Simulation summary

Within r²SCAN, a (01-14)-oriented ZnGaAlAs2Se surface (P3m1, No. 156) is found to have a specific surface energy of 0.7 J/m^2.
Within r²SCAN, a (1 1 0)-oriented A15 Zr3Sn surface is found to have a specific surface energy of 1.7 J/m^2.
a (0 0 1)-oriented Mg11V10O21 surface (Cm, No. 8) was studied in r²SCAN (remark: may be polar), where its specific surface energy equals 2.2 J/m^2.
a (1 0 0)-oriented Rh2PtIn surface (I4/mmm, No. 139) (thickness t = 6.0 Å) was studied in MS-B86bl (remark: doubtful: it includes the strain energy of another functional's geometry), where its specific surface energy equals 1.7 J/m^2.